K2MgSi3O8 (P1) / r²SCAN / formation energy: -2.9 eV/atom
RbTlAu2I4 (I222, No. 23) / r²SCAN / formation energy: -0.8 eV/atom
vanadium(II) selenide (VSe) (P63/mmc, No. 194) / r²SCAN / formation energy: -1.1 eV/atom
ordered Mg0.25Cd0.25Hg0.5Se (Pmm2, No. 25) / OFR2 (remark: doubtful: it includes the strain energy of another functional's geometry) / formation energy: -0.6 eV/atom